Y$_{8}$Al$_{3}$Ge$_{9}$ [C2/m] | r2SCAN meta-GGA | states at the Fermi level per eV per atom of its element (Y 4d): 0.66 | states at the Fermi level per eV per atom of its element (Al 3p): 0.17 | states at the Fermi level per eV per atom of its element (Ge 4s): 0.030 | states at the Fermi level per eV per atom of its element (Ge 4p): 0.21
Ba$_{2}$GeN$_{2}$ [Cmce] | r2SCAN meta-GGA | states at the Fermi level per eV per atom of its element (Ba 5d): 0.050 | states at the Fermi level per eV per atom of its element (Ge 4s): 0.025 | states at the Fermi level per eV per atom of its element (Ge 4p): 0.069 | states at the Fermi level per eV per atom of its element (N 2p): 0.075
Au$_{8}$GaGe$_{2}$ [P2/m] | r2SCAN meta-GGA | states at the Fermi level per eV per atom of its element (Au 5d): 0.10 | states at the Fermi level per eV per atom of its element (Ga 4s): 0.14 | states at the Fermi level per eV per atom of its element (Ga 4p): 0.39 | states at the Fermi level per eV per atom of its element (Ge 4s): 0.091 | states at the Fermi level per eV per atom of its element (Ge 4p): 0.45
Pt$_{3}$Ge [Imma] | r2SCAN meta-GGA | states at the Fermi level per eV per atom of its element (Pt 5d): 0.20 | states at the Fermi level per eV per atom of its element (Ge 4s): 0.035 | states at the Fermi level per eV per atom of its element (Ge 4p): 0.059
SrSn2 [P63mc] | r2SCAN meta-GGA | states at the Fermi level per eV per atom of its element (Sr 4d): 0.035 | states at the Fermi level per eV per atom of its element (Sn 5s): 0.022 | states at the Fermi level per eV per atom of its element (Sn 5p): 0.051
HfPtCu [I4mm] | r2SCAN meta-GGA | states at the Fermi level per eV per atom of its element (Hf 5d): 0.47 | states at the Fermi level per eV per atom of its element (Pt 5d): 0.15 | states at the Fermi level per eV per atom of its element (Cu 3d): 0.030
Ti$_{2}$Co$_{2}$Pt$_{2}$ZnAl [P-4m2] | r2SCAN meta-GGA | states at the Fermi level per eV per atom of its element (Ti 3d): 0.67 | states at the Fermi level per eV per atom of its element (Co 3d): 0.27 | states at the Fermi level per eV per atom of its element (Pt 5d): 0.14 | states at the Fermi level per eV per atom of its element (Zn 3d): 0.007 | states at the Fermi level per eV per atom of its element (Al 3p): 0.20
SrY$_{12}$Co$_{6}$ [Im-3] | r2SCAN meta-GGA | states at the Fermi level per eV per atom of its element (Y 4d): 0.54 | states at the Fermi level per eV per atom of its element (Sr 4d): 0.43 | states at the Fermi level per eV per atom of its element (Co 3d): 0.44
Co3Rh4 [I4/mmm] | r2SCAN meta-GGA | states at the Fermi level per eV per atom of its element (Co 3d): 0.88 | states at the Fermi level per eV per atom of its element (Rh 4d): 0.89
Ru$_{2}$NbIn [Fm-3m] | r2SCAN meta-GGA | states at the Fermi level per eV per atom of its element (Ru 4d): 0.030 | states at the Fermi level per eV per atom of its element (Nb 4d): 0.10 | states at the Fermi level per eV per atom of its element (In 5s): 0.00 | states at the Fermi level per eV per atom of its element (In 5p): 0.004
Ti$_{7}$In$_{5}$ [C2/m] | r2SCAN meta-GGA | states at the Fermi level per eV per atom of its element (Ti 3d): 0.94 | states at the Fermi level per eV per atom of its element (In 5s): 0.025 | states at the Fermi level per eV per atom of its element (In 5p): 0.27
Sc$_{2}$ZrRh$_{3}$ [P4/mmm] | r2SCAN meta-GGA | states at the Fermi level per eV per atom of its element (Sc 3d): 0.42 | states at the Fermi level per eV per atom of its element (Zr 4d): 0.83 | states at the Fermi level per eV per atom of its element (Rh 4d): 0.53
Y$_{4}$ZnInAl$_{2}$ [R-3m] | r2SCAN meta-GGA | states at the Fermi level per eV per atom of its element (Y 4d): 0.58 | states at the Fermi level per eV per atom of its element (Zn 3d): 0.008 | states at the Fermi level per eV per atom of its element (In 5s): 0.029 | states at the Fermi level per eV per atom of its element (In 5p): 0.23 | states at the Fermi level per eV per atom of its element (Al 3p): 0.11
Nb$_{2}$N$_{3}$ [Pnma] | r2SCAN meta-GGA | states at the Fermi level per eV per atom of its element (Nb 4d): 0.39 | states at the Fermi level per eV per atom of its element (N 2p): 0.11
Sr$_{3}$Ni$_{4}$P$_{4}$ [Immm] | r2SCAN meta-GGA | states at the Fermi level per eV per atom of its element (Sr 4d): 0.29 | states at the Fermi level per eV per atom of its element (Ni 3d): 0.82 | states at the Fermi level per eV per atom of its element (P 3p): 0.41
Pt12Al3Sb [P4/mmm] | r2SCAN meta-GGA | states at the Fermi level per eV per atom of its element (Pt 5d): 0.56 | states at the Fermi level per eV per atom of its element (Al 3p): 0.021 | states at the Fermi level per eV per atom of its element (Sb 5s): 0.001 | states at the Fermi level per eV per atom of its element (Sb 5p): 0.048
Sr2Ni4BiSb3 [P-4m2] | r2SCAN meta-GGA | states at the Fermi level per eV per atom of its element (Sr 4d): 0.36 | states at the Fermi level per eV per atom of its element (Ni 3d): 0.67 | states at the Fermi level per eV per atom of its element (Bi 6s): 0.058 | states at the Fermi level per eV per atom of its element (Bi 6p): 0.30 | states at the Fermi level per eV per atom of its element (Sb 5s): 0.037 | states at the Fermi level per eV per atom of its element (Sb 5p): 0.43
Ga$_{2}$Sn [I4/mmm] | r2SCAN meta-GGA | states at the Fermi level per eV per atom of its element (Ga 4s): 0.099 | states at the Fermi level per eV per atom of its element (Ga 4p): 0.26 | states at the Fermi level per eV per atom of its element (Sn 5s): 0.082 | states at the Fermi level per eV per atom of its element (Sn 5p): 0.35
Ca2Ni6BP [R-3m] | r2SCAN meta-GGA | states at the Fermi level per eV per atom of its element (Ca 3d): 0.20 | states at the Fermi level per eV per atom of its element (Ni 3d): 0.69 | states at the Fermi level per eV per atom of its element (B 2p): 0.22 | states at the Fermi level per eV per atom of its element (P 3p): 0.45
FeNi2 [Cmcm] | r2SCAN meta-GGA | states at the Fermi level per eV per atom of its element (Fe 3d): 0.76 | states at the Fermi level per eV per atom of its element (Ni 3d): 0.94
La$_{2}$Y$_{3}$Co$_{2}$ [C2/m] | r2SCAN meta-GGA | states at the Fermi level per eV per atom of its element (La 5d): 0.97 | states at the Fermi level per eV per atom of its element (La 4f): 0.075 | states at the Fermi level per eV per atom of its element (Y 4d): 0.70 | states at the Fermi level per eV per atom of its element (Co 3d): 0.35
Fe$_{2}$AlGe [Fm-3m] | r2SCAN meta-GGA | states at the Fermi level per eV per atom of its element (Fe 3d): 0.92 | states at the Fermi level per eV per atom of its element (Al 3p): 0.12 | states at the Fermi level per eV per atom of its element (Ge 4s): 0.004 | states at the Fermi level per eV per atom of its element (Ge 4p): 0.11
Rb$_{3}$SrCe$_{2}$O$_{6}$ [C2/m] | r2SCAN+U | states at the Fermi level per eV per atom of its element (Sr 4d): 0.016 | states at the Fermi level per eV per atom of its element (Ce 5d): 0.006 | states at the Fermi level per eV per atom of its element (Ce 4f): 4.31 | states at the Fermi level per eV per atom of its element (O 2p): 0.007
hexagonal graphite (carbon) | r2SCAN+rVV10 | states at the Fermi level per eV per atom of its element (C 2p): 0.004